DFT results

crystal	space group	system	theory	remark	result
F₄Pu₂Te	R3̄m, No. 166	-	r2SCAN+U	-	largest local spin moment inside an integration sphere 4.47 μ_B
Ca6O5F	C2/m	-	DFT-r2SCAN	-	ρλ product along the least favorable axis 30.0 ×10⁻¹⁶ Ω m²
F₆MoW	R3̄, No. 148	-	r2SCAN+U	-	ΔHf -2.6 eV/atom
SrAl2O4	C2	holes	HSE06 + spin-orbit coupling	The holes are so heavy that they may hop rather than move in bands, which the calculation assumes	Seebeck coefficient at room temperature and a carrier concentration of 1e+18 cm⁻³ 794 μV/K; Seebeck coefficient at room temperature and a carrier concentration of 1e+19 cm⁻³ 596 μV/K; Seebeck coefficient at room temperature and a carrier concentration of 1e+20 cm⁻³ 397 μV/K; Seebeck coefficient at room temperature and a carrier concentration of 1e+21 cm⁻³ 198 μV/K
Al₂As₄Ca₃	Pnnm, No. 58	-	DFT-r2SCAN	-	elastic stiffness C11 52.5 GPa; elastic stiffness C12 35.8 GPa; elastic stiffness C13 31.9 GPa; elastic stiffness C22 113 GPa; elastic stiffness C23 34.7 GPa; elastic stiffness C33 125 GPa
Cu₂RbS₄Ta	C2/m, No. 12	-	DFT-HSE06	-	calculated band gap 0.0 eV
AgReCl4	P-1	-	r2SCAN+rVV10 shifted to the HSE06 gap	-	calculated absorption threshold measured from the band-gap energy 0.16 eV; direct absorption onset at α = 10 μm⁻¹ 2.56 eV; direct-transition absorption coefficient α(589 nm) 0.00 per μm; theoretical maximum power conversion efficiency of a 0.5 μm thick solar cell from direct absorption 10.0 %
InNY₃	Pm3̄m, No. 221	-	DFT-r2SCAN	-	ΔHf -1.2 eV/atom